At the r²SCAN+rVV10 level, V6Cr5Co in Immm shows a mass density of 7.02 g/cm3, an energy relative to competing phases of 26 meV/atom, an E_coh of 4.47 eV per atom and a DOS at the Fermi level of 0.61 per eV per atom.
According to r²SCAN, AuPt2La2 in P4/mbm has a mass density of 12 g/cm3.
At the r²SCAN level, LuY in P-6m2 (3:3 superlattice) shows a mass density of 7.028 g/cm3, a mean nearest-neighbour distance of 3.449 Å, a cell length a of 3.590 Å, a lattice parameter c of 16.76 Å, a mean interatomic distance between lutetium and its 12 nearest neighbouring atoms of 3.505 Å and a mean interatomic distance between yttrium and its 12 nearest neighbouring atoms of 3.563 Å.
At the r²SCAN level, AgThLiAs2 in P3m1 shows a mass density of 7.33 g/cm3, an energy relative to competing phases of -4 meV/atom and an E_coh of 4.20 eV per atom.
According to r²SCAN, Fe61B31Zr8 amorphous alloy (remark: a learned potential made the glass) has a ρ of 7.05 g/cm3.
According to r²SCAN+rVV10, amorphous Si75Zr25 oxide (remark: a learned potential made the glass) has a ρ of 2.85 g/cm3.
According to r²SCAN+D3(BJ), SnMo3S6Te2 in P3m1 has a mass density of 5.726 g/cm3, a mean nearest-neighbour distance of 2.506 Å, a cell length a of 3.364 Å, a lattice parameter c of 25.28 Å and a mean bond length between the Sn site and its 6 nearest neighbours of 2.536 Å.
According to r²SCAN+rVV10, SnMgLa2Te6 in Pmm2 has a mass density of 6.10 g/cm3, an energy relative to competing phases of 31 meV/atom, an E_coh of 4.09 eV per atom and a DOS at the Fermi level of 0.21 per eV per atom.